Simulation summary

MACE-MPA-0+D3(BJ) (machine-learned potential) gives In2PSb in R3m a unit cell volume (hexagonal axes) of 719.8 Å³ and a number of formula units Z of 6. r2SCAN gives Mg4CoO5 in I4/m a unit cell volume of 186.0 Å³, a number of atoms in the cell of 20 and a volume per atom of 9.300 Å³. BLYP gives tetragonal Ag1 As2 Ga3 Se2 in #115 a volume of the conventional unit cell of 211.3 Å³ and a number of formula units Z of 1. LDA gives orthorhombic Mo2 O12 Te1 W1 in #44 a cell volume of 430.3 Å³ and a number of formula units Z of 2. HSE06 gives rhombohedral O1 Ti3 in #167 a unit cell volume (hexagonal axes) of 321.5 Å³ and a number of formula units Z of 6. r2SCAN gives trigonal C2 Si1 Ti1 in #156 a unit-cell volume of 46.67 Å³ and a number of atoms in the cell of 4. r2SCAN gives YPb2 in Cmcm a unit cell volume (Z = 4) of 342.5 Å³ and a volume per atom of 28.54 Å³. r²SCAN+U gives Cu8CoAl15O32 in C2/m a cell volume of 1045 Å³ and a number of formula units Z of 2. r2SCAN predicts that cubic Cu1 In2 in #225 has a volume of the unit cell of 249.7 Å³, a number of atoms in the cell of 12 and a volume per atom of 20.81 Å³. r2SCAN gives Mg4CuZnGa2 in R-3m a volume of the conventional unit cell (hexagonal axes, Z = 3) of 413.4 Å³. r2SCAN predicts that Cu3CoS4 in I-42m has a unit cell volume (Z = 2) of 274.2 Å³ and a volume per atom of 17.14 Å³. WC predicts that rhombohedral Ag1 Au1 in #166 has a unit cell volume (hexagonal axes, Z = 3) of 102.9 Å³. LDA gives monoclinic Co2 Si2 Ti1 V1 in #11 a unit cell volume (12 atoms) of 141.7 Å³. PBEsol gives hexagonal Ag3 As2 Ca3 P1 in #189 a volume of the unit cell of 181.3 Å³ and a number of formula units Z of 1. PBE gives rhombohedral Cd1 N2 Si1 in #160 a conventional cell volume (hexagonal axes) of 150.6 Å³ and a number of atoms in the cell of 12. PBE predicts that tetragonal Cu1 Si1 Ti1 in #129 has a conventional cell volume (6 atoms) of 84.00 Å³. r²SCAN+U gives monoclinic Ag2 As1 Ni2 O6 in #12 a unit cell volume of 265.8 Å³ and a number of atoms in the cell of 22. optB86b-vdW gives tetragonal Cl2 K1 Tl1 in #123 a unit cell volume of 107.9 Å³ and a number of formula units Z of 1. r2SCAN gives tetragonal Be1 Ta2 in #140 a unit-cell volume (12 atoms) of 177.0 Å³. r2SCAN predicts that trigonal Cl6 Mg1 Rb1 Sb1 in #149 has a volume of the conventional unit cell of 286.1 Å³ and a number of formula units Z of 1. PBE gives cubic Ca2 P1 S6 Sb1 in #225 a volume of the unit cell (Z = 4) of 895.2 Å³ and a volume per atom of 22.38 Å³. r²SCAN+rVV10 gives tetragonal Ge1 O2 in #119 a unit cell volume of 399.4 Å³ and a number of atoms in the cell of 24. r2SCAN predicts that monoclinic Nb1 O8 Tl1 V2 in #7 has a unit cell volume (Z = 2) of 388.6 Å³. PET-OMAD-S+D3(BJ) (machine-learned potential) gives In3GaAl3As7 in R3m a cell volume (hexagonal axes, Z = 3) of 1022 Å³. rVV10 predicts that trigonal Ge1 S1 Se5 Sn2 in #156 has a volume of the unit cell (Z = 1) of 226.9 Å³. vdW-DF-cx gives YFe2Si2 in I4/mmm a unit cell volume (10 atoms) of 145.3 Å³ and a volume per atom of 14.53 Å³. r2SCAN predicts that tetragonal In1 Rh5 V4 in #123 has a unit cell volume of 142.2 Å³ and a number of atoms in the cell of 10. r2SCAN predicts that tetragonal Ba18 Hf8 Ni1 O36 in #139 has a volume of the unit cell (126 atoms) of 2070 Å³. vdW-DF-cx gives tetragonal Cs1 Sn1 Te2 in #140 a volume of the unit cell of 617.7 Å³ and a number of atoms in the cell of 16. PET-MAD-S 1.6 (machine-learned potential) gives orthorhombic Ge4 Y3 in #63 a volume of the conventional unit cell of 624.2 Å³ and a number of atoms in the cell of 28. r²SCAN+rVV10 gives Tl2BaO2 in R-3m a conventional cell volume (hexagonal axes, 15 atoms) of 333.6 Å³. PBE gives tetragonal Ca2 Nb1 O6 Ti1 in #123 a cell volume of 124.2 Å³ and a number of formula units Z of 1.